Calculated properties

1. Ba<sub>2</sub>FeLi (R3m, #160): PET-OMat-S (machine-learned potential) (remark: not the ground state) G<sub>VRH</sub> 6.04 GPa, VRH Young's modulus 15.89 GPa, second-order elastic constant C<sub>11</sub> 28.90 GPa, second-order elastic constant C<sub>12</sub> 10.69 GPa, second-order elastic constant C<sub>13</sub> 8.39 GPa, second-order elastic constant C<sub>33</sub> 18.88 GPa
2. Gd<sub>2</sub>HfO<sub>5</sub> (Pnma, #62): r²SCAN single-crystal elastic constant C44 88.9 GPa, single-crystal elastic constant C55 47.3 GPa, single-crystal elastic constant C66 61.4 GPa
3. RbHg<sub>2</sub>InS<sub>4</sub> (I222, #23): r²SCAN+rVV10 average volume per atom 28 Å^3/atom
4. Ga4N3P (Cm): PET-OMAD-S (machine-learned potential) formation energy from the elements -0.4 eV atom⁻¹
5. (10-1) monoclinic Na<sub>3</sub>ScF<sub>6</sub> surface, F-terminated, with F beneath, from the bulk band edges: HSE06 CBM depth below vacuum 0.5 eV
6. Nb<sub>2</sub>Fe<sub>3</sub>Al (P6<sub>3</sub>/mmc, #194): r²SCAN plasma frequency ω<sub>p</sub> 2.27 eV, v<sub>F</sub>,rms 1.79 ×10⁵ m/s, interconnect figure of merit ρλ 19.3 ×10⁻¹⁶ Ω m², plasma frequency along the direction where it is lowest 2.12 eV, largest intraband plasma frequency 2.54 eV, ρ<sub>0λ</sub> along the best axis 14.7 ×10⁻¹⁶ Ω m²
7. NO2 (P1): rev-vdW-DF2 mass density 1.94 g/cm^3, formation energy with respect to competing phases 84 meV/atom; vs experimental value: NO2 (solid, Im-3): density 1.979 g/cm³ (78 K)
8. RbAlSi (P6<sub>3</sub>/mmc, #194): PET-OMat-S+D3(BJ) (machine-learned potential) lowest optical phonon frequency at Γ (imaginary shown as negative) 41.99 cm⁻¹, Tr(κ<sub>L</sub>)/3 at 300 K 8.910 W/m·K, in-plane (⊥ c) lattice thermal conductivity at 300 K 12.14 W/m·K, κ<sub>L</sub> along the c axis at 300 K 2.446 W/m·K, mean phonon thermal conductivity κ<sub>ph</sub> at 300 K, excluding phonon-isotope scattering 9.015 W/m·K
9. Pnma CaSc2O4(001) on Pa-3 MgSe2(110), fit 2: r²SCAN+rVV10 with HSE06 band edges barrier height for holes going from CaSc<sub>2</sub>O<sub>4</sub> to MgSe<sub>2</sub> -1.57 eV, barrier height for electrons going from MgSe<sub>2</sub> to CaSc<sub>2</sub>O<sub>4</sub> 0.959 eV
10. K<sub>2</sub>CuCl<sub>3</sub> (Pnma, #62): r²SCAN+rVV10 ΔE<sub>hull</sub> 0.0 meV/atom, cohesive energy E<sub>c</sub> 3.39 eV atom⁻¹, mass density 2.75 g/cm^3
11. C<sub>12</sub>H<sub>28</sub>O<sub>4</sub>P<sub>2</sub>PtS<sub>4</sub> (P-1, #2): r²SCAN+rVV10 single-crystal elastic constant C45 0.0 GPa, single-crystal elastic constant C46 0.9 GPa, single-crystal elastic constant C56 -0.3 GPa
12. Sr<sub>4</sub>EuCl<sub>10</sub> (I4/mmm, #139): r²SCAN+rVV10 μ_0M_s 0.20 T
13. Y<sub>3</sub>Pt<sub>2</sub>Ga<sub>4</sub> (C2/m, #12): r²SCAN unscreened plasma energy of the conduction electrons 3.03 eV, minimum unscreened ħω_p over polarizations 2.26 eV, lowest bulk plasmon energy 14.04 eV, plasmonic quality factor −ε<sub>1</sub>/ε<sub>2</sub> at 633 nm 0.20, solar absorptance of an opaque sample 42 %, visible light transmittance of a 10 nm film 28 %
14. Si<sub>2</sub>N<sub>2</sub>O (Cmc2<sub>1</sub>, #36), O<sub>N</sub>–H<sub>i</sub> center: r²SCAN metastable (+/0) thermodynamic transition level above the valence band edge -0.09 eV, metastable (0/-) thermodynamic transition level above the valence band edge 5.81 eV
15. Rb<sub>4</sub>HfSe<sub>4</sub> (I-42m, #121): MACE-MPA-0 (machine-learned potential) average volume per atom 51 Å^3/atom
16. Ti<sub>4</sub>Fe<sub>5</sub>Ga (P4/mmm, #123): PET-OMat-S (machine-learned potential) second-order elastic constant C<sub>44</sub> 79.37 GPa, ν<sub>VRH</sub> 0.270, v<sub>L</sub> (polycrystal) 6.545 km s⁻¹, speed of sound (shear waves, polycrystal) 3.674 km s⁻¹, Θ<sub>D</sub> (elastic) 521.8 K
17. K<sub>2</sub>CO<sub>3</sub> (P6<sub>3</sub>/mmc, #194): r²SCAN Bader partial charge averaged over K sites 0.87 e, Bader partial charge averaged over C sites 2.32 e, Bader partial charge averaged over O sites -1.35 e
18. Fe<sub>2</sub>RuPt<sub>8</sub> (C2/m, #12): r²SCAN average volume per atom 15 Å^3/atom
19. SrLa2Ag3 (P4/mmm): r²SCAN ħΩ_p 4.3 eV, rms Fermi velocity 0.51 ×10⁶ m/s, Fermi-level density of states g(E<sub>F</sub>) summed over spin 0.77 per eV per atom, electron–phonon coupling constant λ 0.59, transport electron-phonon coupling constant 0.59, phonon energy at which the cumulative transport electron-phonon coupling reaches half its total 6.7 meV
20. (11-1) Ca<sub>5</sub>(BO<sub>3</sub>)<sub>3</sub>F surface (Cm, #8), Ca-terminated, with O beneath, from the bulk band edges: r²SCAN surface ionization energy 4.8 eV
21. NaRhS2 (R-3m): PET-MAD-S 1.6 (machine-learned potential) compression modulus 72 GPa
22. TiPtSSe<sub>3</sub> (P3m1, #156), constrained to the ZrPtSSe<sub>3</sub> lattice: r²SCAN+D3(BJ) lowest optical phonon frequency at Γ (imaginary shown as negative) 23.13 cm⁻¹
23. γ-InSe, uniaxial strain ∥ [1-100]: +3%: rev-vdW-DF2 E<sub>strained</sub> − E<sub>unstrained</sub> 4.070 meV/atom, longitudinal stress in uniaxial tension (+) or compression (−) 1.504 GPa
24. Cd<sub>4</sub>Be<sub>2</sub>STe<sub>5</sub> (P3m1, #156): r²SCAN (remark: doubtful) orientationally averaged electronic relative permittivity ε<sub>r</sub>,∞ 7.120, zero-frequency electronic refractive index (directional average) 2.668